Calculated properties

According to HSE12s, U3O8 (P-62m) (remark: other calculations of this phase find no net moment) has a magnetic moment per formula unit of 2.00 μB.
At the r2SCAN+U+rVV10 level, MnTcOBr4 (P2/m, #10) (remark: the magnetic order is undecided) shows a magnetic moment per formula unit of 4.10 μB.
According to r2SCAN+rVV10, LiMg4Pd4GeSb3 (Pmm2, #25) has a magnetic moment per formula unit of 0.00 μB.
According to r2SCAN+rVV10, Sr5N3 (C2/m, #12) has a magnetic moment per formula unit of 0.00 μB.
According to hybrid DFT (HSE06), Rb6MgGe8 (Fmm2, #42) has a magnetic moment per formula unit of 0.00 μB.
According to r2SCAN+rVV10, Ru3Al2Si3 (P-4n2) has a magnetic moment per formula unit of 0.00 μB.
According to v2-sregTM, Fe2Sb3 (R-3c, #167) (remark: other calculations of this phase find no net moment) has a magnetic moment per formula unit of 1.53 μB.
At the PBEsol+SOC level, Co4PtNiAl2 (Cmmm, #65) (remark: another spin order may be lower) shows a magnetic moment per formula unit of 5.43 μB.
According to DFT (r2SCAN), Ni4CuAl8 (R-3m, #166) has a magnetic moment per formula unit of 0.00 μB.
According to r2SCAN+U+rVV10, Na2CuHgBr6 (P1, #1) has a magnetic moment per formula unit of 0.00 μB.
According to DFT (r2SCAN), RbHf5N6 (P-3m1, #164) has a magnetic moment per formula unit of 0.00 μB.
According to AM05, L10 FeNi (P4/mmm) has a magnetic moment per formula unit of 3.17 μB.
According to DFT (r2SCAN), Ca4SiN4 (P-1, #2) has a magnetic moment per formula unit of 0.00 μB.
At the DFT (r2SCAN) level, BaSiC (P2, #3) shows a magnetic moment per formula unit of 0.00 μB.
According to optB88-vdW, FeNi5 (P4/mmm, #123) (remark: another spin order may be lower) has a magnetic moment per formula unit of 5.55 μB.
According to r2SCAN+U, CsKMnAs2O6 (P21, #4) has a magnetic moment per formula unit of 0.00 μB.
At the LDA+U level, Zn3CoF8 (C2/m, #12) (remark: another spin order may be lower) shows a magnetic moment per formula unit of 3.0 μB.
According to WC, CoCu (P-6m2) has a magnetic moment per formula unit of 1.54 μB.
At the DFT (r2SCAN) level, Be4SiN4 (P-43m, #215) shows a magnetic moment per formula unit of 0.00 μB.
According to DFT (r2SCAN), Nb2AuZn (P21/m) has a magnetic moment per formula unit of 0.00 μB.
According to PBEsol+SOC, Ti2WMn3 (P4/mmm, #123) (remark: another spin order may be lower) has a magnetic moment per formula unit of 0.62 μB.
According to DFT (r2SCAN), LaAl4 (I4/mmm, #139) has a magnetic moment per formula unit of 0.00 μB.
At the DFT (r2SCAN) level, SrGe6N8 (Imm2) shows a magnetic moment per formula unit of 0.00 μB.
At the r2SCAN+rVV10 level, Bi2Nb4O13 (C2) shows a magnetic moment per formula unit of 0.00 μB.
According to r2SCAN+rVV10, Co2Ag2CuRu (C2/m, #12) (remark: another spin order may be lower) has a magnetic moment per formula unit of 5.50 μB.
According to DFT-PBE, L12 LuPt3 has a magnetic moment per formula unit of 0.00 μB.
According to PBE+U, Li4Sc3Mn3O12 (F222, #22) (remark: another spin order may be lower) has a magnetic moment per formula unit of 10.01 μB.
At the DFT (r2SCAN) level, barium metagermanate (BaGeO3) (P21, #4) shows a magnetic moment per formula unit of 0.00 μB.
At the HSEsol level, Cs12Hg12InSb11Se36 (Cm, #8) shows a magnetic moment per formula unit of 0.00 μB.
At the r2SCAN+rVV10 level, MnCoP (P4/nmm, #129) (remark: other calculations of this phase find no net moment) shows a magnetic moment per formula unit of 3.17 μB.
According to DFT-PBE, CaCu5-type LaNi5 (P6/mmm) has a magnetic moment per formula unit of 1.45 μB.
At the hybrid DFT (HSE06) level, calcium metaniobate (CaNb2O6) (Pm-3, #200) shows a magnetic moment per formula unit of 0.00 μB.